DFT results

| crystal | space group | method | result |
|---|---|---|---|
| LaY35UMo5O72 | P1, No. 1 | DFT-PBEsol | conventional cell volume (114 atoms) 1528 Å³; volume per atom 13.40 Å³ |
| naquite (FeSi) | - | SevenNet-l3i5 (machine-learned potential) | conventional cell volume 88.10 Å³; number of atoms in the cell 8 |
| TaNiGa | F-43m | DFT (r2SCAN) | conventional cell volume 185.0 Å³; number of atoms in the cell 12; volume per atom 15.42 Å³ |
| Cu2Ge4Sb5As | Cm, No. 8 | DFT (r2SCAN) | conventional cell volume (24 atoms) 640.2 Å³; volume per atom 26.67 Å³ |
| MgMn2(PO4)2 | P-1, No. 2 | r2SCAN+U | conventional cell volume 157.0 Å³; number of formula units Z 1 |
| ScInAlN3 | P3m1, No. 156 | DFT-PBE | conventional cell volume (6 atoms) 65.93 Å³ |
| ordered In0.2Ga0.8Sb | R3m, No. 160 | PET-OMat-S (machine-learned potential) | conventional cell volume (hexagonal axes, 30 atoms) 939.6 Å³ |
| Ca3In2O6 | Pmc21 | hybrid DFT (HSE06) | conventional cell volume 583.9 Å³; number of atoms in the cell 44 |
| KTlTe3 | Cc | r2SCAN+rVV10 | conventional cell volume (20 atoms) 685.6 Å³ |
| double perovskite Ba2CaTeO6 | - | r2SCAN+SOC | conventional cell volume (40 atoms) 594.7 Å³ |
| InGaPBi | Pmm2, No. 25 | DFT-PBEsol | conventional cell volume 112.7 Å³; number of formula units Z 1 |
| Sr2NiO3F | P4/nmm | hybrid DFT (HSE06) | conventional cell volume (14 atoms) 185.3 Å³ |
| GaSc2Al2N5 | C2, No. 5 | HISS | conventional cell volume 239.1 Å³; number of atoms in the cell 20 |
| La2ZnTiO6 | R-3, No. 148 | hybrid DFT (HSE06) | conventional cell volume (hexagonal axes, 30 atoms) 367.2 Å³; volume per atom 12.24 Å³ |
| BaCaIrAgN | Imma, No. 74 | HISS+SOC | conventional cell volume 451.5 Å³; number of formula units Z 4; volume per atom 22.57 Å³ |
| Ca3CuAg3 | C2/m, No. 12 | DFT (r2SCAN) | conventional cell volume (28 atoms) 679.6 Å³; volume per atom 24.27 Å³ |
| Pt5Cd | Cmmm, No. 65 | PET-OMAD-S (machine-learned potential) | conventional cell volume 185.7 Å³; number of atoms in the cell 12; volume per atom 15.47 Å³ |
| Mg4Ga4PN3 | I4mm, No. 107 | DFT (r2SCAN) | conventional cell volume (24 atoms) 347.3 Å³; volume per atom 14.47 Å³ |
| CsCl-type IrAl | - | DFT (r2SCAN) | conventional cell volume (2 atoms) 26.80 Å³; volume per atom 13.40 Å³ |
| La3AuS6 | P-1 | r2SCAN+rVV10 | conventional cell volume (Z = 1) 255.8 Å³ |
| Zn4Se2I3Br | Pmm2 | HSE06+D3 | conventional cell volume 284.6 Å³; number of atoms in the cell 10 |
| Hg4S3Se | P3m1, No. 156 | PET-MAD-S 1.6 (machine-learned potential) | conventional cell volume 216.2 Å³; number of formula units Z 1; volume per atom 27.03 Å³ |
| MnRuO4 | P2/c, No. 13 | r2SCAN+U | conventional cell volume (12 atoms) 118.9 Å³; volume per atom 9.910 Å³ |
| Cs2PdTeO6 | P-3m1, No. 164 | DFT (LDA) | conventional cell volume 177.5 Å³; number of atoms in the cell 10 |
| ZrTi2Ni3As | P4/nmm, No. 129 | DFT (r2SCAN) | conventional cell volume (14 atoms) 199.5 Å³; volume per atom 14.25 Å³ |
| Ge2Si5H2 | Cmcm, No. 63 | r2SCAN+D4 | conventional cell volume 663.8 Å³; number of formula units Z 4 |
| ordered Ba0.75Ca0.25Te | Cmmm, No. 65 | r2SCAN+rVV10 | conventional cell volume 646.1 Å³; number of atoms in the cell 16 |
| BiO(IO3) | Pca21, No. 29 | DFT-PBE | conventional cell volume (24 atoms) 374.9 Å³ |
| In2Ga2As3P | P3m1 | DFT-PBEsol | conventional cell volume 197.8 Å³; number of formula units Z 1 |
| Rb2KCl3 | P-3m1, No. 164 | DFT-PBEsol | conventional cell volume (Z = 1) 200.7 Å³ |
| NdBi3O6 | R3, No. 146 | r2SCANh | conventional cell volume (hexagonal axes, 30 atoms) 488.4 Å³; volume per atom 16.28 Å³ |
| YAl3C3 | P63/mmc, No. 194 | DFT (r2SCAN) | conventional cell volume (Z = 2) 175.0 Å³ |